{"compound": "Cs2Al2P2S", "space_group": "C2/m, monoclinic", "system": "biaxially strained by -2% in the (001) plane", "method": "PET-OMat-S (machine-learned potential)", "lowest optical-branch frequency at the BZ center (negative for an imaginary mode) [cm⁻¹]": 41.33}
{"compound": "CsLiHgS2", "space_group": "I-4m2, tetragonal", "method": "PET-MAD-S 1.6 (machine-learned potential)", "lowest optical-branch frequency at the BZ center (negative for an imaginary mode) [cm⁻¹]": 42.99}
{"compound": "KRhS2", "space_group": "R-3m", "method": "PBEsol", "lowest optical-branch frequency at the BZ center (negative for an imaginary mode) [cm⁻¹]": -91.05}
{"compound": "CaZr2TeO8", "space_group": "Cmmm, orthorhombic", "method": "PBEsol", "lowest optical-branch frequency at the BZ center (negative for an imaginary mode) [cm⁻¹]": 97.21}
{"compound": "ZrNbGe2Sb2", "space_group": "P4mm, tetragonal", "method": "PET-OMat-S (machine-learned potential)", "lowest optical-branch frequency at the BZ center (negative for an imaginary mode) [cm⁻¹]": 98.31}
{"compound": "Mg2Zn2S3Te", "space_group": "R3m, rhombohedral", "system": "biaxially strained by +0.75% in the (0001) plane", "method": "r²SCAN", "lowest optical-branch frequency at the BZ center (negative for an imaginary mode) [cm⁻¹]": 35.39}
{"compound": "Ge2SeTe", "space_group": "I-42d", "method": "r²SCAN", "lowest optical-branch frequency at the BZ center (negative for an imaginary mode) [cm⁻¹]": -91.83}
{"compound": "TiTaPtAl5", "space_group": "P4/mmm, tetragonal", "method": "PBEsol", "lowest optical-branch frequency at the BZ center (negative for an imaginary mode) [cm⁻¹]": 70.48, "ab-plane electron-phonon resistivity at 300 K [μΩ-cm]": 78.03, "c-axis electron-phonon resistivity at 300 K [μΩ-cm]": 120.3, "electron-phonon coupling constant λ": 0.902, "300 K electron mean free path [nm]": 2.651}
{"compound": "ZrAuAl", "space_group": "P63mc, hexagonal", "method": "PBEsol", "lowest optical-branch frequency at the BZ center (negative for an imaginary mode) [cm⁻¹]": 90.22, "ab-plane electron-phonon resistivity at 300 K [μΩ-cm]": 35.21, "c-axis electron-phonon resistivity at 300 K [μΩ-cm]": 66.92, "electron-phonon coupling constant λ": 0.205, "300 K electron mean free path [nm]": 12.16}
{"compound": "ZrAl2", "space_group": "P6/mmm", "system": "-4.5% uniaxial strain along [1-100], other dimensions held", "method": "HSE06", "lowest optical-branch frequency at the BZ center (negative for an imaginary mode) [cm⁻¹]": 149.0}
{"compound": "Zr3O", "space_group": "R-3c, rhombohedral", "method": "PBEsol", "lowest optical-branch frequency at the BZ center (negative for an imaginary mode) [cm⁻¹]": 109.0}
{"compound": "MgHg2Zn3Te6", "space_group": "P3m1, trigonal", "system": "-2.4% axial strain in the [0001] direction", "method": "HSE06", "lowest optical-branch frequency at the BZ center (negative for an imaginary mode) [cm⁻¹]": 17.41}
{"compound": "Sr2CaInO", "space_group": "P4/mmm, tetragonal", "method": "WC", "lowest optical-branch frequency at the BZ center (negative for an imaginary mode) [cm⁻¹]": 78.39}
{"compound": "Bi2Te3", "space_group": "I41md, tetragonal", "method": "PBEsol", "lowest optical-branch frequency at the BZ center (negative for an imaginary mode) [cm⁻¹]": -38.70}
{"compound": "SrCa2Ga2As4", "space_group": "C2/m, monoclinic", "method": "r²SCAN", "lowest optical-branch frequency at the BZ center (negative for an imaginary mode) [cm⁻¹]": 76.70}
{"compound": "Ba3Lu2O7", "space_group": "I4/mmm, tetragonal", "system": "at 6 gigapascals", "method": "r²SCAN", "lowest optical-branch frequency at the BZ center (negative for an imaginary mode) [cm⁻¹]": 61.68}